{"compound": "SrV4O9 (strontium vanadium oxide)", "space_group": "P4/n", "method": "r²SCAN+DMFT on the frontier bands at 600 K", "instantaneous local moment √⟨m_z²⟩ from DMFT for the frontier bands [μ_B]": 1}